Calculated properties

## amorphous Sn39Zn31Ge30 oxide
r2SCAN with HSE06's shift results
remark: a learned potential made the glass
refractive index n at λ = 633 nm: 1.967

## YSc(AsO<sub>4</sub>)<sub>2</sub> (space group I-4m2), conduction-band electrons
HSE06 + SOC results
peak thermoelectric power factor per relaxation time at 300 K: 6.2 ×10¹⁰ W/(m K² s)
peak thermoelectric power factor per relaxation time at 600 K: 22 ×10¹⁰ W/(m K² s)
peak thermoelectric power factor per relaxation time at 900 K: 38 ×10¹⁰ W/(m K² s)

## K<sub>2</sub>SeS<sub>4</sub> (space group Pnma)
r2SCAN meta-GGA results
enthalpy of formation: -0.67 eV per atom

## trirutile-type Bi<sub>2</sub>MgO<sub>6</sub>, Mg 2p3/2 core electrons
HSE06 hybrid DFT results
binding energy with respect to the top of the valence band: 46.39 eV

## LaPtBr (space group P2<sub>1</sub>3)
HSE06 hybrid DFT results
theoretical electronic band gap: 2.68 eV

## Ti<sub>6</sub>Ru<sub>2</sub>CoNiCu<sub>2</sub> (space group I4mm)
HSE06 hybrid DFT results
electronic density of states near the Fermi level (within about 0.4 eV): 0.605 states/eV per atom
maximum phonon frequency at Γ (simulation cell): 320.4 cm⁻¹

## HfSnO<sub>4</sub> (space group I4<sub>1</sub>md)
r2SCAN meta-GGA results
mean polar LO phonon energy: 73 meV

## In2AlGaSe6 (space group R3m)
r2SCAN+D3(BJ) results
hole effective mass (harmonic mean over directions): 0.733 m_0

## Tl<sub>2</sub>Ba<sub>2</sub>Bi<sub>2</sub>Mg<sub>11</sub>F<sub>34</sub> (space group P-1)
r2SCAN meta-GGA results
atomic volume: 13.0 Å³ per atom

## Ti<sub>2</sub>MnFe (space group P4/mmm)
r2SCAN meta-GGA results
mass per unit volume: 6.20 g/cm³

## SrGeN (space group P4/nmm)
r2SCAN meta-GGA results
unscreened intraband plasma energy: 5.09 eV
smallest eigenvalue of the unscreened plasma frequency tensor: 1.84 eV
energy of the lowest plasmon mode: 2.77 eV
width of the transparent region above the plasmon frequency: 0.00 eV
solar-weighted absorptance of an optically thick sample: 42 %

## Ta<sub>2</sub>NbMoCo<sub>2</sub> (space group Fmm2)
optPBE-vdW results
electronic density of states near the Fermi level (within about 0.4 eV): 0.971 states/eV per atom